First-principles data

## Zr-Mn-Ru compound Zr6MnRu5 in Immm, orthorhombic
r²SCAN results
interband ε2 at 3 eV: 22
interband ε2 at 5 eV: 14

## ZrTe3 in P21/m, neutral Zr vacancy, Zr-rich
r2SCAN+rVV10 results
unrelaxed formation energy E_f: 5.47 eV
change in total magnetic moment: 0.0 μ_B